DFT-HSE06 gives Tb_Ba in celsian-type BaAl2Ge2O8 (remark: 4f levels left out) an E(-1/+1) - E_VBM of 4.58 eV and an E_CBM - E(-1/+1) of 1.35 eV.

DFT-r2SCAN gives monoclinic KIrV2O8 in C2/m a transport spin polarisation of -100 %.

DFT-r2SCAN gives monoclinic BaRhSn in P2_1/c an interband ε2 at 3 eV of 8.9 and an interband ε2 at 5 eV of 5.1.

DFT-r2SCAN gives monoclinic LuAlO2F2 in C2/c a crystal density of 7.00 g cm⁻³, a formation energy ΔEcp relative to the most competing phases of 71 meV/atom and a cohesive energy of 6.38 eV/atom.

DFT-HSE06 gives Y2ZnHfO6 in C2/m (remark: doubtful) a hole conductivity effective mass (directional harmonic mean) of 0.833 m0.

DFT-r2SCAN gives NbFeB3 in Cmcm a maximum atomic magnetic moment μ_max of 1.82 μB, a magnetic polarization J of 0.00 T, a Fermi-level spin polarization magnitude of 0.00 % and an E(lowest non-FM order) − E(FM) of -51 meV per magnetic atom.

r2SCAN+rVV10 gives triclinic Mn3Sb4(N2H4)2(OH)2S8 in P-1 a square root of the a-axis mean-square displacement of H at 298 K of 0.203 angstrom, a root-mean-square displacement of hydrogen atoms along b at 298 K of 0.182 angstrom, a u_rms of H along c at 298 K of 0.220 angstrom, a square root of the a-axis mean-square displacement of S at 298 K of 0.127 angstrom, a root-mean-square displacement of sulfur atoms along b at 298 K of 0.123 angstrom and a u_rms of S along c at 298 K of 0.124 angstrom.

DFT-r2SCAN predicts that tetragonal AgAlSe2 in P-4m2 has a median of the optical transition energies of 5.892 eV.